YbMg [Pm-3m]; r2SCAN; wavelength of the dip in R(λ) 400 nm; reflectance at the local minimum of the reflection spectrum 46 %
Sr2Bi2O2Se3 [C2/m]; r2SCAN; average second-order on-site IFC of Sr atoms 88 N/m; average second-order on-site IFC of Bi atoms 152 N/m; average second-order on-site IFC of O atoms 146 N/m; average second-order on-site IFC of Se atoms 63 N/m
SrPd4SnAs2 [P4/mmm]; r2SCAN; Fermi-level DOS including spin-orbit effects 0.39 per eV per atom
La12Ga3Al [P4/mmm]; PET-OMat-S (machine-learned potential); ΔEf -0.24 eV per atom
Ba3BeN2S [P4/mmm]; r2SCAN; lowest optical-branch frequency at the BZ center (negative for an imaginary mode) -119.9 1/cm
Ba4AgI2Br [P2/m]; r²SCAN+rVV10; intraband plasma frequency 1.85 eV; vF,rms 3.28 ×10⁵ m/s; ρλ 49.3 ×10⁻¹⁶ Ω m²; minimum plasma frequency 1.56 eV; maximum plasma frequency 2.17 eV; resistivity–mean free path product along the best axis 36.5 ×10⁻¹⁶ Ω m²
a-O0.6667Ge0.3333, In_Ge, averaged over sites; r2SCAN (remark: the same calculation in HSE06 failed its lab check; a learned potential made the glass); acceptor ionization energy (0/-) 1.07 eV
TiNiSi2 [Pmn2_1]; LDA; electronic density of states near the Fermi level (within about 0.2 eV) 0.386 states/eV per atom